Calculated properties

We ran DFT-PBE on Sn₃Ni₂Hf₃ (space group Cmcm) and found that its magnetic moment per formula unit is 0.00 μB. We ran DFT-r2SCAN on Cu₂LiS₂ (space group I4̄2d) and found that its net magnetic moment is 0.00 μB/formula unit. We ran r2SCAN+rVV10 on RhBe₇Hg₃₂Se₄₀ (space group P4̄) and found that its total magnetic moment per formula unit is 0.00 μB. When Co₂Pd (space group Immm) is calculated with WC (remark: another spin order may be lower), the magnetic moment is 3.76 μB/formula unit. When Ti₆Zr₂GdBa₇O₂₃N (space group Cm) is calculated with DFT-r2SCAN (remark: the magnetic order is undecided), the total spin moment per formula unit is 7.00 μB. When Pd₂CoFe (space group Fm3̄m) is calculated with DFT-PBEsol (remark: another spin order may be lower), the magnetic moment is 5.57 μB/formula unit. When InVO4 (space group Cmcm) is calculated with r2SCAN+U, the net magnetic moment is 0.00 μB per formula unit. When TaLu₃O₇ (space group C222₁) is calculated with DFT-HSE06, the total magnetic moment is 0.00 μB/formula unit. When InFe (space group Pm3̄m) is calculated with WC+SOC (remark: another spin order may be lower), the total magnetic moment is 2.12 μB per formula unit. We ran DFT (LDA) on Ba2HfFeO6 (space group Fm-3m) (remark: other calculations of this phase find no net moment) and found that its net moment per formula unit is 3.53 μB. We ran r2SCAN+rVV10 on MnYB (space group Cmcm) and found that its total magnetic moment per formula unit is 0.00 μB. We ran DFT-PBEsol on CaEu₄Ba (space group P4/mmm) (remark: another spin order may be lower) and found that its total magnetic moment is 30.66 μB/formula unit.